Calculated properties

* NaAl₂TaN₄ (space group R3̄m): r2SCAN meta-GGA unit cell volume (hexagonal axes, 24 atoms) 274.1 Å³
* Sr2GeSi (space group P21/m): r2SCAN meta-GGA unit cell volume (8 atoms) 225.7 Å³, volume per atom 28.21 Å³
* dolomite (CaMgC₂O₆): DFT (PBEsol) unit cell volume (hexagonal axes) 318.8 Å³, number of atoms in the cell 30
* InAl₃Sb₄ (space group Pmm2): DFT (PBEsol) unit cell volume 231.2 Å³, number of formula units Z 1, volume per atom 28.90 Å³
* Ba₂PdS (space group Imma): DFT (PBEsol) unit cell volume 1030 Å³, number of atoms in the cell 32
* Hf3NbFe2 (space group Fd-3m): r2SCAN meta-GGA unit cell volume 1711 Å³, number of atoms in the cell 96, volume per atom 17.82 Å³
* rock-salt NaBr (space group Fm-3m): rSCAN unit cell volume (8 atoms) 210.1 Å³
* Ti₄Co₂AuIn₄ (space group P2/m): r2SCAN meta-GGA unit cell volume 192.1 Å³, number of atoms in the cell 11, volume per atom 17.46 Å³
* Ba₂BiNbO₆ (space group P4/mmm): DFT (PBEsol) unit cell volume (10 atoms) 156.5 Å³
* TaSiC₂ (space group P3m1): PET-MAD-S 1.6 (machine-learned potential) unit cell volume 97.96 Å³, number of atoms in the cell 8
* potassium metaniobate (space group Pm3̄m): DFT (PBEsol) unit cell volume 63.02 Å³, number of formula units Z 1, volume per atom 12.60 Å³
* lutetium orthoaluminate (space group P2₁/m): DFT (PBEsol) unit cell volume (Z = 2) 129.2 Å³, volume per atom 12.92 Å³
* Ba₂MgAu (space group R3m): r2SCAN meta-GGA unit cell volume (hexagonal axes, 12 atoms) 516.1 Å³, volume per atom 43.01 Å³
* Cu₂GaAlSe₄ (space group Pc): r2SCAN meta-GGA unit cell volume (16 atoms) 347.4 Å³
* TlAcThN₂ (space group I4mm): r2SCAN meta-GGA unit cell volume 246.5 Å³, number of atoms in the cell 10
* Au4Al2Sn3BiSb2 (space group I-42m): r2SCAN meta-GGA unit cell volume 587.4 Å³, number of atoms in the cell 24
* InGaN₂ (space group I4̄2d): DFT (PBE) unit cell volume 220.3 Å³, number of formula units Z 4
* CoPtSi (space group P6₃/mmc): DFT-LDA unit cell volume 71.56 Å³, number of atoms in the cell 6, volume per atom 11.93 Å³
* rock-salt indium mononitride (space group Fm3̄m): PW91 unit cell volume 104.4 Å³, number of formula units Z 4
* AlInBi4Se8 (space group P2/m): SG4 unit cell volume (14 atoms) 357.7 Å³
* aluminium antimonide (space group P3̄m1): DFT (PBE) unit cell volume 120.6 Å³, number of atoms in the cell 4, volume per atom 30.14 Å³
* RbPtP (space group P-6m2): r2SCAN+rVV10 unit cell volume 75.24 Å³, number of atoms in the cell 3
* GaB2As3 (space group P63mc): DFT (PBEsol) unit cell volume (12 atoms) 196.1 Å³
* Cu2In2TeSeS2 (space group P1): B3LYP+SOC unit cell volume (16 atoms) 414.4 Å³